Simulation summary

monoclinic Cs2NpI4Cl2 (space group #12), 237Np Mössbauer spectrum / r²SCAN / δIS (Np, rel. to NpAl2) -1 mm/s
Rb2Mg5As4 (space group Cmcm), Ba on Rb's site / HSE / charge-state transition level (+1/0) referenced to the VBM 2.09 eV / charge-state transition level (+1/0) under the CBM 0.02 eV
monoclinic Tl2DyScS4 (space group #10) / r²SCAN / hole effective mass mh* normal to the (001) plane 0.19 mₑ / hole effective mass along the b axis 0.70 mₑ / a-axis hole effective mass 0.71 mₑ
tetragonal Pt5AlSn (space group #123), Pt_{i}⁰, 28-atom cell, from the pure elements / r2SCAN+SOC (remark: doubtful: it includes the strain energy of another functional's geometry) / E_form 0.29 eV
monoclinic FeTaSe3 (space group #11) / r2SCAN+rVV10 / ΔHf -0.70 eV atom⁻¹
orthorhombic ZnBeS2 (space group #31) / r²SCAN / effective mass of electrons 0.41 mₑ
tetragonal Y2Hf2O5Se2 (space group #139), holes / HSE06 + spin-orbit coupling / maximum PF/τ at room temperature 4.3 ×10¹⁰ W/(m K² s) / maximum PF/τ at 600 K 7.7 ×10¹⁰ W/(m K² s) / maximum PF/τ at 900 K 11 ×10¹⁰ W/(m K² s)
monoclinic La6Bi3SbTe2 (space group #12) / r2SCAN+rVV10 / N_5s(EF) of Te in states/(eV·Te atom) 0.003 / N_5p(EF) of Te in states/(eV·Te atom) 0.053